formula; space group; functional; mean distance d_avg of the 4 nearest atoms from the O site [Å]
CdZn₃O₄; Cm; GGA-PBEsol; 2.033